Crystal & Space group & Functional & Remark & Net magnetic moment per formula unit [μB] \\
\hline
CeNiZn & P-62m & DFT (r2SCAN) & - & 0.44 \\
Co$_4$Cu$_3$BiO$_{12}$ & Im-3 & r²SCAN+U & - & 0.00 \\
VCrNi$_2$O$_6$ & P2$_1$/m & PBE+U & another spin order may be lower & 1.0 \\
Bi$_2$MgEu & I4/mmm & hybrid DFT (HSE06) & another spin order may be lower & 7.00 \\
HfCrAs$_2$ & P-3m1 & SCAN & - & 0.00 \\
RhLaTeO$_6$ & P-31c & DFT (r2SCAN) & - & 0.00 \\
AlFeCrHf & F-43m & DFT (r2SCAN) & - & 3.0 \\
PuRh3 & Pm-3m & DFT (r2SCAN) & - & 0.00 \\
SnFeAg$_2$Se$_4$ & Pmn2$_1$ & r²SCAN+rVV10 & - & 0.00 \\
Ta8W7Au6 & C2/m & DFT (r2SCAN) & - & 0.00 \\
Ir$_2$Y$_2$Se & I4/mmm & DFT (r2SCAN) & - & 0.00 \\
Sc$_4$O & I4$_1$/amd & r²SCAN+rVV10 & - & 0.00 \\
In$_4$Nb & Im-3m & DFT (r2SCAN) & the magnetic order is undecided & 0.00 \\
Re$_{13}$CrB$_6$ & P3m1 & DFT-PBE & - & 0.02 \\
Ti$_2$Nd$_2$O$_7$ & P2$_1$ & DFT-PBEsol & 4f moments left out & 0.00 \\
W$_4$AlLiSi$_7$N$_{16}$ & R-3m & DFT (r2SCAN) & - & 0.00 \\